Computed values

antifluorite Li2Te in Fm-3m; PET-OMAD-S (machine-learned potential); cell volume V: 268.0 Å³; number of formula units Z: 4; volume per atom: 22.33 Å³